DFT results

ZrNb2Sn (Cmcm) was studied in r2SCAN, where its second-order elastic constant C44 equals 51.1 GPa, its second-order elastic constant C55 equals 96.1 GPa and its second-order elastic constant C66 equals 43.0 GPa.

Ir6Zn5Ge (Cmmm) was studied in r2SCAN, where its second-order elastic constant C44 equals 120 GPa, its second-order elastic constant C55 equals 120 GPa and its second-order elastic constant C66 equals 72.1 GPa.

Within r2SCAN+rVV10, NaLa6OsI12 (R-3) is found to have a second-order elastic constant C15 of -1.3 GPa.

Within r2SCAN, RhPtZn6 (Pmm2) is found to have a second-order elastic constant C11 of 250 GPa, a second-order elastic constant C12 of 91.9 GPa, a second-order elastic constant C13 of 106 GPa, a second-order elastic constant C22 of 244 GPa, a second-order elastic constant C23 of 103 GPa and a second-order elastic constant C33 of 189 GPa.

C19H16N2O4 (P1) was studied in r2SCAN+rVV10, where its second-order elastic constant C44 equals 3.9 GPa, its second-order elastic constant C55 equals 9.1 GPa, its second-order elastic constant C66 equals 5.9 GPa, its second-order elastic constant C14 equals 0.7 GPa, its second-order elastic constant C15 equals 0.4 GPa and its second-order elastic constant C16 equals 0.0 GPa.

Sr2Pd3In (R-3m) was studied in r2SCAN, where its second-order elastic constant C11 equals 118 GPa, its second-order elastic constant C12 equals 41.6 GPa, its second-order elastic constant C13 equals 56.0 GPa, its second-order elastic constant C33 equals 144 GPa, its second-order elastic constant C44 equals 19.5 GPa and its second-order elastic constant C14 equals 6.4 GPa.

TaAu5 (P-62m) was studied in r2SCAN, where its second-order elastic constant C11 equals 276 GPa, its second-order elastic constant C12 equals 157 GPa, its second-order elastic constant C13 equals 127 GPa, its second-order elastic constant C33 equals 257 GPa and its second-order elastic constant C44 equals 30.7 GPa.

Within r2SCAN+rVV10, Y4SiTe3 (Cmmm) is found to have a second-order elastic constant C11 of 115 GPa, a second-order elastic constant C12 of 22.5 GPa, a second-order elastic constant C13 of 62.1 GPa, a second-order elastic constant C22 of 155 GPa, a second-order elastic constant C23 of 20.1 GPa and a second-order elastic constant C33 of 119 GPa.

Sc8CoAu2 (C2/m) was studied in r2SCAN, where its second-order elastic constant C46 equals 2.6 GPa.

Within r2SCAN and PBEsol+U, Cr4Se3S3 (R3) is found to have a second-order elastic constant C15 of 5.2 GPa.

Within r2SCAN, YPtCuGe2 (I-4m2) is found to have a second-order elastic constant C11 of 184 GPa, a second-order elastic constant C12 of 68.7 GPa, a second-order elastic constant C13 of 109 GPa, a second-order elastic constant C33 of 205 GPa, a second-order elastic constant C44 of 50.9 GPa and a second-order elastic constant C66 of 33.1 GPa.

Within r2SCAN, Hf5Mn4Co (P4/mmm) is found to have a second-order elastic constant C11 of 249 GPa, a second-order elastic constant C12 of 60.0 GPa, a second-order elastic constant C13 of 82.1 GPa, a second-order elastic constant C33 of 176 GPa, a second-order elastic constant C44 of 53.6 GPa and a second-order elastic constant C66 of 49.0 GPa.

PrSn2 (Cmmm) was studied in r2SCAN, where its second-order elastic constant C44 equals 33.4 GPa, its second-order elastic constant C55 equals 49.9 GPa and its second-order elastic constant C66 equals 32.7 GPa.

Within r2SCAN, Ru2AsP3 (Pm) is found to have a second-order elastic constant C44 of 95.6 GPa, a second-order elastic constant C55 of 169 GPa, a second-order elastic constant C66 of 181 GPa, a second-order elastic constant C15 of -4.1 GPa, a second-order elastic constant C25 of -2.0 GPa and a second-order elastic constant C35 of -6.9 GPa.

Within r2SCAN, Ni8GeSi7 (P-1) is found to have a second-order elastic constant C45 of 11.7 GPa, a second-order elastic constant C46 of 0.7 GPa and a second-order elastic constant C56 of -0.4 GPa.

Within r2SCAN, BaZn13 (Fm-3c) is found to have a second-order elastic constant C11 of 172 GPa, a second-order elastic constant C12 of 37.1 GPa and a second-order elastic constant C44 of 53.4 GPa.